Computed values

| Compound | Symmetry | Case | Functional | Remark | Volume [Å³ per atom] |
|---|---|---|---|---|---|
| Ge₃Te₂Se | P3̄m1 | - | r²SCAN+rVV10 | - | 24.6 |
| MnCo3Ga4 | P4/mmm | +3% uniaxial strain along [001] | PET-OMat-S (machine-learned potential) | doubtful: it relaxed to a cell whose proportions differ from the given one's by over 8% | 12.4 |
| Ni₆SiSb | P4/mmm | - | r2SCAN | - | 11.5 |
| Si₂CSn | Fmm2 | ε_biax = +1.5% in the (010) plane | r2SCAN | - | 19.1 |
| D022 vanadium trialuminide | - | - | MACE-MPA-0 (machine-learned potential) | - | 14.2 |
| CrTiC₂ | P6₃/mmc | - | r2SCAN | - | 9.1 |
| Co₆IrMo | P4/mmm | - | PBEsol | - | 11.2 |
| Al₃PtTa₂ | R3̄m | - | MACE-MPA-0 (machine-learned potential) | - | 15.5 |
| KRbBr₂F₂ | Cmcm | ε_biax = -1.5% in the (100) plane | PET-MAD-S 1.6+D3(BJ) (machine-learned potential) | - | 24.3 |
| HgGa2SeS3 | P1 | - | r2SCAN | - | 23.7 |
| Nb₃Te | Pm3̄n | - | PBEsol | - | 17.8 |
| YNiAs2 | P4/nmm | - | r2SCAN | - | 18.3 |
| In₃Cu₇Y₂ | P2/m | - | r2SCAN | - | 17.2 |
| C₂₂H₃₂N₄O₄ | P1̄ | - | r²SCAN+rVV10 | - | 8.4 |
| AlGa₃Sb₃As | Pm | - | PBEsol | - | 27.2 |
| HfWS₂Te₂ | P3̄m1 | - | rev-vdW-DF2 | - | 22.2 |